monoclinic La7Pt5 (space group C2/m) by DFT-r2SCAN -> ρλ product along the least favorable axis 29.7 ×10⁻¹⁶ Ω m²
Pd2ZrSb (space group P63/mmc) by DFT-r2SCAN -> ρλ product along the least favorable axis 43.2 ×10⁻¹⁶ Ω m²
BaAuIn2 (space group Cmcm) by DFT-r2SCAN -> ρλ product along the least favorable axis 28.1 ×10⁻¹⁶ Ω m²
tetragonal CaCuZnSn2 (space group I-4m2) by DFT-r2SCAN -> ρλ product along the least favorable axis 32.4 ×10⁻¹⁶ Ω m²
hexagonal Nb4ZnC2Sb (space group P-6m2) by DFT-r2SCAN -> ρλ product along the least favorable axis 23.5 ×10⁻¹⁶ Ω m²
monoclinic CuPdSe3 (space group P21/m) by DFT-r2SCAN -> ρλ product along the least favorable axis 82.6 ×10⁻¹⁶ Ω m²
orthorhombic FeIr2 (space group Cmcm) by DFT-r2SCAN -> ρλ product along the least favorable axis 17.9 ×10⁻¹⁶ Ω m²
La3Ni2Rh2As4 (space group P-3m1) by DFT-r2SCAN -> ρλ product along the least favorable axis 479 ×10⁻¹⁶ Ω m²
tetragonal Zr2Ge (space group I4/mmm) by DFT-r2SCAN -> ρλ product along the least favorable axis 21.2 ×10⁻¹⁶ Ω m²
tetragonal SrMgIn2Al (space group I-4m2) by DFT-r2SCAN -> ρλ product along the least favorable axis 57.1 ×10⁻¹⁶ Ω m²
orthorhombic YIrGa4 (space group Pmma) by DFT-r2SCAN -> ρλ product along the least favorable axis 31.7 ×10⁻¹⁶ Ω m²
tetragonal Y2Co2Ag (space group P4/mbm) by DFT-r2SCAN -> ρλ product along the least favorable axis 21.0 ×10⁻¹⁶ Ω m², spin polarisation of the current 46 %
Ca2Ir2Sb (space group C2/c) by DFT-r2SCAN -> ρλ product along the least favorable axis 62.8 ×10⁻¹⁶ Ω m²
tetragonal ScZrGe (space group I4/mmm) by DFT-r2SCAN -> ρλ product along the least favorable axis 28.1 ×10⁻¹⁶ Ω m²
Fe2Co3Zn (space group Cmmm) by DFT-r2SCAN -> ρλ product along the least favorable axis 13.3 ×10⁻¹⁶ Ω m², spin polarisation of the current 95 %
rhombohedral Tl3Ce3TiS8 (space group R-3m) by r2SCAN+rVV10 -> ρλ product along the least favorable axis 639 ×10⁻¹⁶ Ω m², spin polarisation of the current 95 %
hexagonal Mg4In3 (space group P63/m) by DFT-r2SCAN -> ρλ product along the least favorable axis 13.0 ×10⁻¹⁶ Ω m²
monoclinic MgPt6B3 (space group Cm) by DFT-r2SCAN -> ρλ product along the least favorable axis 37.9 ×10⁻¹⁶ Ω m²
monoclinic Y6GeTe3S2 (space group C2/m) by r2SCAN+rVV10 -> ρλ product along the least favorable axis 45.6 ×10⁻¹⁶ Ω m²
tetragonal Ti2VIr (space group P42/mmc) by DFT-r2SCAN -> ρλ product along the least favorable axis 16.2 ×10⁻¹⁶ Ω m²
Sc2Rh3Pt3 (space group Pmmm) by DFT-r2SCAN -> ρλ product along the least favorable axis 9.35 ×10⁻¹⁶ Ω m²
tetragonal Hf3NbRu2 (space group P4/mmm) by DFT-r2SCAN -> ρλ product along the least favorable axis 19.3 ×10⁻¹⁶ Ω m²
orthorhombic NbAuB (space group Cmcm) by DFT-r2SCAN -> ρλ product along the least favorable axis 24.0 ×10⁻¹⁶ Ω m²
orthorhombic Hf2Ir5Sn (space group Pbam) by DFT-r2SCAN -> ρλ product along the least favorable axis 51.3 ×10⁻¹⁶ Ω m²